DFT results

Sn₂N₂BrI [Pmm2]
functional: HSE06+D3(BJ)
volume of the conventional unit cell: 130.0 Å³
number of formula units Z: 1

C₁₁H₆Li₂N₆O [Ima2]
functional: r2SCAN+rVV10
volume of the conventional unit cell (104 atoms): 1316 Å³